First-principles data

Cs2Al4O7 (space group C2)
functional: DFT (r2SCAN)
unit-cell volume: 823.7 Å³
number of atoms in the cell: 52

CsCeIO6 (space group P312)
functional: r2SCAN+rVV10
unit-cell volume (9 atoms): 179.6 Å³

MgHfPd2 (space group P4/mmm, No. 123)
functional: MACE-MPA-0 (machine-learned potential)
unit-cell volume: 70.15 Å³
number of atoms in the cell: 4

Nb3Pd (space group Cmmm, No. 65)
functional: rev-vdW-DF2
unit-cell volume: 137.2 Å³
number of atoms in the cell: 8

Pb3Sn2S5 (space group C2/m, No. 12)
functional: PET-MAD-S 1.6 (machine-learned potential)
unit-cell volume (Z = 2): 520.0 Å³

ZrMo2N4 (space group Pbcn)
functional: DFT (r2SCAN)
unit-cell volume: 316.4 Å³
number of atoms in the cell: 28

LaCr4Fe5Ge4 (space group I4/mcm, No. 140)
functional: DFT (PBE)
unit-cell volume (Z = 4): 791.8 Å³

Rb2CuVS4 (space group Fddd)
functional: r2SCAN+rVV10
unit-cell volume: 1657 Å³
number of atoms in the cell: 64

Hf3TaBi2As2 (space group P3m1)
functional: DFT (r2SCAN)
unit-cell volume: 175.4 Å³
number of formula units Z: 1

In5PAs2Sb2 (space group R3m, No. 160)
functional: DFT (LDA)
unit-cell volume (hexagonal axes): 889.7 Å³
number of formula units Z: 3

Hf6PtBi2 (space group P-62m, No. 189)
functional: DFT (r2SCAN)
unit-cell volume: 197.5 Å³
number of formula units Z: 1

PdZn2 (space group P6222, No. 180)
functional: DFT (r2SCAN)
unit-cell volume: 126.3 Å³
number of atoms in the cell: 9
volume per atom: 14.03 Å³

Bi4As2Se3 (space group P-3m1, No. 164)
functional: PBEsol+D3(BJ)
unit-cell volume: 234.0 Å³
number of formula units Z: 1

GaTe (space group Cmc21)
functional: r2SCAN+D4
unit-cell volume: 1484 Å³
number of formula units Z: 24
volume per atom: 30.92 Å³

Ag3Al4 (space group R3m, No. 160)
functional: EAM (force field)
remark: doubtful: it relaxed to a cell whose proportions differ from the given one's by over 8%
unit-cell volume (hexagonal axes, 21 atoms): 350.3 Å³
volume per atom: 16.68 Å³

Gd8Ta7ReO32 (space group C2, No. 5)
functional: DFT (r2SCAN)
unit-cell volume: 1210 Å³
number of atoms in the cell: 96

CaInI3 (space group Cmcm, No. 63)
functional: DFT (PBEsol)
unit-cell volume: 751.9 Å³
number of formula units Z: 4

MoAlSb (space group I4mm)
functional: AM05
unit-cell volume (Z = 2): 101.8 Å³

Ti3NiZn2 (space group P4/mmm, No. 123)
functional: DFT (r2SCAN)
unit-cell volume: 88.74 Å³
number of formula units Z: 1
volume per atom: 14.79 Å³

TaNb5Co2 (space group I4/mmm)
functional: PET-OMat-S (machine-learned potential)
unit-cell volume (16 atoms): 263.3 Å³

zirconium monotelluride (ZrTe) (space group P4/nmm, No. 129)
functional: r2SCAN+D3(BJ)
unit-cell volume (Z = 2): 100.4 Å³
volume per atom: 25.10 Å³

Rb2PrSbSe4 (space group P21/m)
functional: r2SCAN+rVV10
unit-cell volume: 509.9 Å³
number of atoms in the cell: 16

AuCu (space group Pmma, No. 51)
functional: DFT (r2SCAN)
unit-cell volume (4 atoms): 58.08 Å³

ZrTaN2 (space group P-3m1, No. 164)
functional: DFT (PBEsol)
unit-cell volume: 45.54 Å³
number of formula units Z: 1
volume per atom: 11.38 Å³